When Ti2PtC (space group R-3m) is calculated with r2SCAN meta-GGA, the second-order elastic constant C11 is 360 GPa, the second-order elastic constant C12 is 131 GPa, the second-order elastic constant C13 is 121 GPa, the second-order elastic constant C33 is 431 GPa, the second-order elastic constant C44 is 74.0 GPa and the second-order elastic constant C14 is 40.9 GPa.